* K2LiInF6 (P-3m1): PBE0 net spin moment 0.00 Bohr magnetons per atom
* CdAg2Rb4Te4 (Amm2): r²SCAN+rVV10 net spin moment 0.00 Bohr magnetons per atom
* Ca2CoSiO6 (P21/c): r²SCAN+U net spin moment 0.00 Bohr magnetons per atom
* Sn2AlHo2 (P4/mbm): r²SCAN (remark: 4f moments left out) net spin moment 0.00 Bohr magnetons per atom
* Cd2Zn2TlAs3 (P63/mmc): r²SCAN+rVV10 net spin moment 0.00 Bohr magnetons per atom
* K2PtH6 (potassium hexahydridoplatinate) (Fm-3m): r²SCAN net spin moment 0.00 Bohr magnetons per atom
* Cd3Si8P8Br6 (P312): r²SCAN+rVV10 net spin moment 0.00 Bohr magnetons per atom
* Zr5CuSb3 (P63/mcm): r²SCAN net spin moment 0.00 Bohr magnetons per atom